formula, symmetry, case, method, remark, result
ordered Sb₀.₅P₀.₅As₂Ga₂, Cm, -, GFN1-xTB (tight binding), -, lowest optical phonon frequency at Γ (imaginary shown as negative) 31.89 cm-1
ordered Sc₀.₅In₀.₂₅Al₀.₂₅N, R3m, -, GGA-PBEsol, -, lowest optical phonon frequency at Γ (imaginary shown as negative) 112.0 cm-1; mean high-frequency relative permittivity 9.081; direction-averaged n(0) 3.014
InBNAs, R3m, on the lattice of InBNP, PET-OMAD-S (machine-learned potential), -, lowest optical phonon frequency at Γ (imaginary shown as negative) 102.9 cm-1
Ti2PtAl, P4/mmm, -, MACE-MPA-0 (machine-learned potential), -, lowest optical phonon frequency at Γ (imaginary shown as negative) 102.0 cm-1
alpha-molybdenum diboride, -, at 16 GPa, r²SCAN, -, lowest optical phonon frequency at Γ (imaginary shown as negative) 318.6 cm-1
Al₂PdAg, Fm3̄m, on the lattice of LiPdAl2, revPBE, -, lowest optical phonon frequency at Γ (imaginary shown as negative) 128.5 cm-1
CuRuTa₂, P4mm, -, GGA-PBEsol, -, lowest optical phonon frequency at Γ (imaginary shown as negative) 136.0 cm-1; phonon-limited in-plane resistivity ρab at 300 K 20.60 uOhm cm; e-ph resistivity at 300 K (I ∥ c) 32.42 uOhm cm; EPC constant λ 0.340; electron mean free path at 300 K 7.126 nm
PbSb2O6, P-31m, at 3 GPa, GGA-PBEsol, -, "lowest optical phonon frequency at Γ (imaginary shown as negative) 87.48 cm-1; isotropic average of the lattice thermal conductivity tensor at 300 K 7.015 W/mK; lattice thermal conductivity perpendicular to the c axis at 300 K 8.437 W/mK; c-axis component of the lattice thermal conductivity tensor at 300 K 4.171 W/mK; mean phonon thermal conductivity κph at 300 K, excluding phonon-isotope scattering 7.045 W/mK"
VZr2N3, I4/mmm, -, MACE-MPA-0 (machine-learned potential), not the ground state, lowest optical phonon frequency at Γ (imaginary shown as negative) 112.9 cm-1
LiIS₃, P6₃, -, SevenNet-0 (machine-learned potential), -, lowest optical phonon frequency at Γ (imaginary shown as negative) -215.3 cm-1
ordered MnSe₀.₅Te₀.₅, P6̄m2, -, LDA, -, lowest optical phonon frequency at Γ (imaginary shown as negative) 113.8 cm-1
Al₂CuPt, P6̄m2, -, vdW-DF-C09, -, lowest optical phonon frequency at Γ (imaginary shown as negative) 84.37 cm-1
Cu₂NbTi, Pmmm, -, PET-OMat-S (machine-learned potential), -, lowest optical phonon frequency at Γ (imaginary shown as negative) 115.4 cm-1
Rb₂SiF₆ (rubidium fluosilicate), Fm3̄m, -, GGA-PBEsol, -, lowest optical phonon frequency at Γ (imaginary shown as negative) 68.46 cm-1
half-Heusler PdLuSb, -, -, LAK, -, lowest optical phonon frequency at Γ (imaginary shown as negative) 134.3 cm-1
CuIrW₂, Pmm2, -, GGA-PBEsol, -, lowest optical phonon frequency at Γ (imaginary shown as negative) 85.94 cm-1
NaTl-type GaLi, -, -, r²SCAN, -, lowest optical phonon frequency at Γ (imaginary shown as negative) 179.7 cm-1
TiNbN₂, P4/nmm, -, PET-MAD-S 1.6 (machine-learned potential), -, lowest optical phonon frequency at Γ (imaginary shown as negative) 104.2 cm-1
WN (tungsten mononitride), P6₃mc, -2.4% biaxial strain in the (0001) plane, GGA-PBE, -, lowest optical phonon frequency at Γ (imaginary shown as negative) 76.83 cm-1
Cu₇LiO₄, C2/m, -, MACE-MPA-0 (machine-learned potential), -, lowest optical phonon frequency at Γ (imaginary shown as negative) 47.89 cm-1
In2AlNP2, Imm2, -, GGA-PBEsol, -, lowest optical phonon frequency at Γ (imaginary shown as negative) 56.94 cm-1
Al₃BN₂P₂, P4̄m2, -, GGA-PBEsol, -, lowest optical phonon frequency at Γ (imaginary shown as negative) 156.7 cm-1
AlYN₂, P3m1, -, GGA-PBEsol, -, lowest optical phonon frequency at Γ (imaginary shown as negative) 169.9 cm-1; mean high-frequency relative permittivity 6.223; direction-averaged n(0) 2.495; extraordinary minus ordinary refractive index -0.138
LiI (lithium iodide), Fm3̄m, "+2% uniaxial strain along [001], other dimensions held", MACE-MPA-0 (machine-learned potential), -, lowest optical phonon frequency at Γ (imaginary shown as negative) -28.25 cm-1
ordered In₀.₂₅Ga₀.₂₅Al₀.₅P, I4̄2m, -, GGA-PBEsol, -, "lowest optical phonon frequency at Γ (imaginary shown as negative) 95.22 cm-1; isotropic average of the lattice thermal conductivity tensor at 300 K 27.23 W/mK; lattice thermal conductivity perpendicular to the c axis at 300 K 29.58 W/mK; c-axis component of the lattice thermal conductivity tensor at 300 K 22.52 W/mK; mean phonon thermal conductivity κph at 300 K, excluding phonon-isotope scattering 27.43 W/mK"
ordered In₀.₂₅Al₀.₇₅Sb₀.₅As₀.₅, P4̄m2, -, PET-OMAD-S (machine-learned potential), -, "lowest optical phonon frequency at Γ (imaginary shown as negative) 53.19 cm-1; isotropic average of the lattice thermal conductivity tensor at 300 K 18.48 W/mK; lattice thermal conductivity perpendicular to the c axis at 300 K 20.04 W/mK; c-axis component of the lattice thermal conductivity tensor at 300 K 15.38 W/mK; mean phonon thermal conductivity κph at 300 K, excluding phonon-isotope scattering 18.64 W/mK"
AlAs (aluminum arsenide), -, +1.5% uniaxial strain along [001], LDA, -, lowest optical phonon frequency at Γ (imaginary shown as negative) 359.5 cm-1
CaPd2As2, I4/mmm, -, GGA-PBEsol, -, lowest optical phonon frequency at Γ (imaginary shown as negative) 44.82 cm-1
NiAs-type titanium(II) sulfide, -, "+3% uniaxial strain along [11-20], other dimensions held", vdW-DF-C09, -, lowest optical phonon frequency at Γ (imaginary shown as negative) 236.6 cm-1
Ga₂Ti, P6/mmm, -, PET-OMat-S (machine-learned potential), -, lowest optical phonon frequency at Γ (imaginary shown as negative) 64.86 cm-1
Al₂GaNAs₂, I4̄m2, -, GGA-PBEsol, -, lowest optical phonon frequency at Γ (imaginary shown as negative) 71.50 cm-1
B₂AsSb, P4̄m2, -, GGA-PBEsol, -, "lowest optical phonon frequency at Γ (imaginary shown as negative) 153.5 cm-1; isotropic average of the lattice thermal conductivity tensor at 300 K 290.1 W/mK; lattice thermal conductivity perpendicular to the c axis at 300 K 335.1 W/mK; c-axis component of the lattice thermal conductivity tensor at 300 K 200.2 W/mK; mean phonon thermal conductivity κph at 300 K, excluding phonon-isotope scattering 379.4 W/mK"